| crystal | symmetry | functional | result |
|---|---|---|---|
| cubic CaRh4Bi12 | Im-3 | r2SCAN+rVV10 | energy above hull (E_hull) 12 meV per atom; cohesive energy 3.56 eV/atom; N(E_F) 0.40 per eV per atom; bare Sommerfeld coefficient 16.1 mJ/(mol K²); calculated density 10.7 g/cm3; ΔE_f with SOC -0.208 eV/atom |
| tetragonal MnCo2Ga4 | P4/mmm | r2SCAN | energy above hull (E_hull) 31 meV per atom; cohesive energy 3.62 eV/atom; N(E_F) 0.34 per eV per atom; bare Sommerfeld coefficient 5.60 mJ/(mol K²); calculated density 7.85 g/cm3 |